Computed values

Li3ScBi2 (space group No. 164) / PET-OMat-S (machine-learned potential) / Hill shear modulus 24.63 GPa / E_Hill 60.83 GPa / elastic stiffness coefficient c11 76.54 GPa / elastic stiffness coefficient c12 18.90 GPa / elastic stiffness coefficient c13 22.26 GPa / elastic stiffness coefficient c33 64.43 GPa